Simulation summary

Compound  Space group  System  Method  Remark  Result  observed
La2Ga3Ge  Pmm2  -  r2SCAN  -  Drude plasma energy ħΩ_p 3.53 eV; RMS Fermi velocity 5.38 ×10⁵ m/s; λ × ρ0 22.2 ×10⁻¹⁶ Ω m²; minimum unscreened plasma frequency 3.10 eV; largest principal value of ωp 3.90 eV; figure of merit ρλ along the optimal transport axis 18.3 ×10⁻¹⁶ Ω m²  -
YMoO3  Pnma  (121) surface  r2SCAN+U  -  surface energy σ 1.59 J m⁻²  -
NH4Sn(C2O4)F  P21/c  -  r2SCAN+rVV10  -  energy above hull (E_hull) 99 meV per atom; E_coh 4.61 eV atom⁻¹; D_calc 2.95 g/cc; formation energy per atom including spin-orbit coupling -1.126 eV atom⁻¹  -
Gd3YTa12O36  Cm  -  HSE06  -  calculated VBM–CBM gap 4.89 eV  -
thallium(I) fluoride (TlF)  Pbcm  -  r2SCAN+rVV10  -  incompressibility 23 GPa  bulk modulus 19.1 GPa
RbInThCl6  P-31c  -  r2SCAN+rVV10  -  principal component of the electric field gradient at the rubidium site 2.26 ×10²¹ V/m²; quadrupole asymmetry parameter for rubidium 0.00; magnitude of CQ(Rb) 7.31 MHz; highest Rb NQR frequency 3.65 MHz; principal component of the electric field gradient at the indium site 2.82 ×10²¹ V/m²; quadrupole asymmetry parameter for indium 0.00  -
Si70N30 glass (mass density 2.268 g cm⁻³)  -  -  r2SCAN+rVV10  a learned potential made the glass  harmonic heat capacity at 500 K 0.896 J/g·K; harmonic heat capacity at 600 K 0.936 J/g·K  -
Y3GeN2  P63/mmc  -  r2SCAN  -  cell volume per atom 17.6 Å3/atom  -
Li3YSc2Se6  C2/m  -  r2SCAN  -  energy above hull (E_hull) 6 meV per atom; E_coh 4.54 eV atom⁻¹; D_calc 4.33 g/cc  -
MgAm2(BO3)2  C2/m  -  r2SCAN  -  mean Bader atomic volume of magnesium 4.6 Å³; mean Bader atomic volume of americium 19.4 Å³; mean Bader atomic volume of boron 1.6 Å³; mean Bader atomic volume of oxygen 13.2 Å³  -
LaAg3S3  R-3  electrons  HSE06 + SOC  -  thermopower S with 1e+18 carriers/cm³ at 900 K -475 μV K⁻¹; thermopower S with 1e+19 carriers/cm³ at 900 K -281 μV K⁻¹; thermopower S with 1e+20 carriers/cm³ at 900 K -115 μV K⁻¹  -
ZnSiAs2(100) (I-42d)/CaTiO3(010) (Pnma) interface  -  -  r2SCAN+rVV10  -  work of separation (WoS) 0.47 J m⁻²; shortest distance across the interface 1.90 angstrom; interfacial dipole shift 3.12 eV  -
AgZn2Ga8  P-1  -  r2SCAN  -  density of states at the Fermi level 0.31 per eV per atom  -
CsRhF4  P-1  -  r2SCAN  -  shear modulus G 8.9 GPa; E 23.5 GPa; Poisson's ratio 0.32; D_calc 4.71 g/cc; bulk modulus −V(∂P/∂V) 20.1 GPa; universal elastic anisotropy index 2.4  -
monolayer PdSe2 stacked on monolayer ZrNI  -  -  r2SCAN+rVV10 with HSE06 band edges  this method failed a lab check: barrier for holes  valence band discontinuity ΔEv (positive if higher in ZrNI) 0.536 eV  -
WNbC2  Pmm2  -  MACE-MPA-0 (machine-learned potential)  without LO-TO splitting  top zone-centre optical mode 567 cm-1  -
Ti3PtN  Imma  -  r2SCAN  -  unscreened Drude ħω_p 2.35 eV; lowest principal unscreened plasma frequency 1.95 eV; energy of the lowest plasmon mode 13.69 eV; αs (opaque sample) 46 %; visible light transmittance of a 10 nm film 26 %; hyperbolic spectral bandwidth Δ(ħω) 0.00 eV  -
NaAc2FeSe6  Fm-3m  -  r2SCAN  -  enthalpy of formation -1.22 eV atom⁻¹  -
MnFeCo  Cmcm  (100) face  r2SCAN  -  surface energy σ 2.22 J m⁻²  -
GaZr4N2S  P-6m2  -  r2SCAN  -  density of states at the Fermi level 0.35 per eV per atom  -
Ca3PbH2  Cmcm  positive charge carriers (holes)  r2SCAN + SOC  The undoped crystal's own electrons and holes change the coefficient by 10 μV/K or more up to 10¹⁸ per cm³ at 300 K, up to 10¹⁹ at 600 K and up to 10²⁰ at 900 K, and the second set's often at heavier doping and lower temperature too. Those values, of which some even have their sign reversed, hang on the gap, and on giving electrons and holes the same relaxation time. r2SCAN usually makes a gap too narrow. HSE06 gives these bands a gap of 0.26 eV  thermopower S with 1e+18 carriers/cm³ at 600 K -60 μV K⁻¹; thermopower S with 1e+19 carriers/cm³ at 600 K 93 μV K⁻¹; thermopower S with 1e+20 carriers/cm³ at 600 K 156 μV K⁻¹; thermopower S with 1e+21 carriers/cm³ at 600 K 87 μV K⁻¹  -
Ca3Ta2O8  Cmce  -  r2SCAN  -  average on-site harmonic force constant for calcium 142 N/m; average on-site harmonic force constant for tantalum 793 N/m; average on-site harmonic force constant for oxygen 229 N/m  -
P4/nmm Ba2OTe(001) on R3m GeTe(11-20)  -  -  r2SCAN+rVV10  -  work of separation (WoS) 0.40 J m⁻²; shortest distance across the interface 3.00 angstrom; interfacial dipole shift -1.04 eV  -
Tl2Ce2US6  C2/m  -  r2SCAN+rVV10  -  energy above hull (E_hull) 74 meV per atom; E_coh 5.11 eV atom⁻¹; D_calc 5.66 g/cc; formation energy per atom including spin-orbit coupling -1.643 eV atom⁻¹  -
Cs2PtCl4  P4/mmm  holes  HSE06 + SOC  The holes are so heavy that they may hop rather than move in bands, which the calculation assumes  thermopower S with 1e+18 carriers/cm³ at 300 K 656 μV K⁻¹; thermopower S with 1e+19 carriers/cm³ at 300 K 458 μV K⁻¹; thermopower S with 1e+20 carriers/cm³ at 300 K 264 μV K⁻¹; thermopower S with 1e+21 carriers/cm³ at 300 K 98 μV K⁻¹  -
Sr4SnTe5  I4  -  r2SCAN+rVV10  -  incompressibility 36 GPa  -
BiPtSe  P213  -  r2SCAN  -  electron-phonon resistivity at 300 K 46.0 μΩ cm  -
CuCr4GeS8  F-43m  -  r2SCAN  -  magnetic moment per atom 0.80 Bohr magnetons per atom  -
C16H10ZnN4O2  P-1  -  GAM  doubtful  electron band mass 5.51 mₑ  -
C9H11ClN4  P-1  -  r2SCAN+rVV10  -  carbon 2p occupation number per atom 2.7; VBM-referenced center of mass of the occupied C 2p partial DOS -5.15 eV; hydrogen 1s occupation number per atom 0.7; VBM-referenced center of mass of the occupied H 1s partial DOS -4.97 eV; nitrogen 2p occupation number per atom 3.5; VBM-referenced center of mass of the occupied N 2p partial DOS -3.82 eV  -
Ca2Pt3CuSb4  P-4m2  -  r2SCAN  -  principal component of the electric field gradient at the calcium site 0.64 ×10²¹ V/m²; quadrupole asymmetry parameter for calcium 0.66; magnitude of CQ(Ca) 0.632 MHz; highest Ca NQR frequency 0.129 MHz; principal component of the electric field gradient at the copper site -0.93 ×10²¹ V/m²; quadrupole asymmetry parameter for copper 0.00  -
InAl2B28  P1  -  r2SCAN  -  elastic stiffness constant C44 198 GPa; elastic stiffness constant C55 196 GPa; elastic stiffness constant C66 173 GPa; elastic stiffness constant C14 -30.3 GPa; elastic stiffness constant C15 -37.2 GPa; elastic stiffness constant C16 -1.9 GPa  -